Crystal  Space group  Method  Result
CrMnBeO4  Pnma  DFT-r2SCAN  unit cell volume (Z = 4) 257.0 Å³
Ga2Au8Si  C2/m  DFT-r2SCAN  conventional cell volume (Z = 2) 396.2 Å³